Computed values

[r²SCAN+rVV10] NbN(100)/TiS3 monolayer junction (remark: the sheet didn't stay whole): equilibrium interlayer distance deq = 2.60 angstrom, work function Φ of the contact = 3.23 eV, ΔE_vac on adding the sheet = 1.77 eV
[r2SCAN meta-GGA] monoclinic bismuth metaphosphate (P21/c, no. 14): elastic constant C44 = 28.4 GPa, elastic constant C55 = 16.2 GPa, elastic constant C66 = 10.2 GPa, elastic constant C15 = -4.2 GPa, elastic constant C25 = -5.8 GPa, elastic constant C35 = -8.1 GPa
[r2SCAN meta-GGA] orthorhombic Er2InNi2 (Cmmm, no. 65): mean atoms-in-molecules (AIM) basin volume for Er = 16.4 Å^3, mean atoms-in-molecules (AIM) basin volume for Ni = 17.8 Å^3, mean atoms-in-molecules (AIM) basin volume for In = 29.5 Å^3
[r2SCAN meta-GGA] tetragonal Cd4PbS5 (I4/mmm, no. 139): crystallographic density Dx = 6.273 g/cm3, ⟨dNN⟩ = 2.696 angstrom, unit-cell edge length a = 3.963 angstrom, unit-cell parameter c = 27.55 angstrom, avg. NN distance at the S site (6 neighbors) = 2.787 angstrom
[HSE06 hybrid DFT] orthorhombic CoHfNiZr (Amm2, no. 38), (001) biaxial strain, ε = +2%: V/N = 16.2 Å³ per atom
[r2SCAN meta-GGA] monoclinic TaZr2 (C2/m, no. 12): imaginary dielectric function ε2 (interband only) at 3 eV = 15, imaginary dielectric function ε2 (interband only) at 5 eV = 12
[r2SCAN meta-GGA] orthorhombic Ge2IrRu (Pmc21, no. 26) (remark: metallic, and in good metals electrons carry most of the heat): electronic contribution to the thermal conductivity at room temperature (Wiedemann–Franz law) = 12 W/m·K, B/G ratio = 2.13, longitudinal wave speed cL = 5.24 km/s, transverse elastic wave velocity vt = 2.82 km/s, vm = 3.15 km/s, Debye temperature (ΘD) = 381 K, κ_min = 1.0 W/m·K
[r2SCAN meta-GGA] monoclinic Si4Ta3Ti2 (P21/c, no. 14): density of states at the Fermi level = 0.36 per eV per atom
[r²SCAN+rVV10] BaTiO3(100) [Amm2] covered by CrO2(100) [P42/mnm] (remark: this method failed a lab check: work of separation): work of interfacial separation = 1.40 J/m²
[DFT-LDA] orthorhombic Cl3FRb2V (Immm, no. 71) (remark: not the ground state): maximum spin magnetic moment on a single atom = 3.054 μ_B
[r2SCAN meta-GGA] orthorhombic Ga4O9Sb2 (Pbam, no. 55): V/N = 12.8 Å³ per atom
[r²SCAN-L] monoclinic Co2Ni3Pt5 (C2/m, no. 12), ε_biax = +1.6% in the (001) plane, all other strains zero: total magnetic moment per atom = 0.81 Bohr magnetons per atom
[Meep, on r²SCAN with the gap of HSE06] tetragonal Ca3Ga2O6 (I4/mmm, no. 139): polarization contrast ratio of the wire grid at a wavelength of 193 nm = 6.6 dB, optical transmittance of the wire grid at a wavelength of 193 nm = 66 %
[r²SCAN+SOC] rhombohedral CoCuNi2 (R-3m, no. 166): Co orbital magnetic moment (spin quantization axis along c) = 0.075 μ_B, Ni orbital magnetic moment (spin quantization axis along c) = 0.045 μ_B, Ni orbital moment for magnetization along the a axis = 0.043 μ_B
[r²SCAN+rVV10] SiC(100) [F-43m] covered by GaN(100) [F-43m], fit 2: VBO (film − the substrate) = -0.24 eV [experimental value: the interface of SiC with GaN: valence band offset = 1.02 eV (in size, on 6H-SiC, type-II)]
[r2SCAN meta-GGA] trigonal AlAsGa5N5 (P3, no. 143): unit-cell edge length a = 5.732 angstrom, unit-cell parameter c = 5.369 angstrom
[r2SCAN meta-GGA] hexagonal Ag2BaMg3 (P6/mmm, no. 191): silver electric field gradient (Vzz) = 7.04 ×10²¹ V/m², η of the EFG at Ag = 0.10
[r2SCAN meta-GGA] Hf2InN (P63/mmc): imaginary dielectric function ε2 (interband only) at 3 eV = 14, imaginary dielectric function ε2 (interband only) at 5 eV = 7.7
[r²SCAN+rVV10] rhombohedral Cl6PbSn (R-3, no. 148): V/N = 27.2 Å³ per atom
[r²SCAN+rVV10] monoclinic AsAuK2S4 (P21/m, no. 11): maximum phonon wavenumber = 469 cm-1, maximum ωLO(Γ) = 469 cm-1, average phonon frequency = 178 cm-1, first-moment Debye temperature = 341 K, maximum phonon gap = 104 cm-1, zero-point vibrational energy (ZPVE) = 33.0 meV/atom
[LAK] tetragonal RuSiZr (P4/nmm, no. 129) (remark: doubtful: it includes the strain energy of another functional's geometry): heat of formation = -0.82 eV/atom
[r²SCAN+U] triclinic CuMnO3 (P-1, no. 2): Nv at room temperature = 1.5e+20 cm⁻³, energy offset ΔE to the next same-spin valence band = 0.23 eV, splitting between the highest spin-up and highest spin-down valence states = 0.47 eV
[r2SCAN meta-GGA] orthorhombic ClH2O2Sm (Pnma, no. 62) (remark: 4f levels left out): energy above the convex hull = 0.0 meV/atom, crystallographic density Dx = 4.91 g/cm3 [experimental value: ClH2O2Sm (P21/m): density = 4.93 g/cm³ (single crystal, X-ray density, X-ray diffraction)]
[r²SCAN and HSE06] CaAgGe2O6 (C2/c): strongest infrared line wavenumber = 738 cm-1, IIR of the strongest band = 1597 km/mol, total infrared intensity = 6499 km/mol, maximum polar-mode LO frequency ωLO = 875 cm-1